DFT results

- rhombohedral Sb: r²SCAN+rVV10 bulk modulus 40 GPa [experiment: bulk modulus = 38 GPa (adiabatic, ultrasonics)]